r²SCAN gives Ba3Pd4Zn2In2 (space group P-3m1) an elastic constant (C11) of 72.2 GPa, an elastic constant (C12) of 50.8 GPa, an elastic constant (C13) of 31.8 GPa, an elastic constant (C33) of 58.1 GPa, an elastic constant (C44) of 16.0 GPa and an elastic constant (C14) of -2.8 GPa. HSE06 predicts that Ge5C (space group P21) (+4.5% uniaxial strain along [010]) has a density of states within about 0.4 eV of the Fermi level of 0.080 states/eV per atom and a uniaxial stress, positive in tension of 3.090 GPa.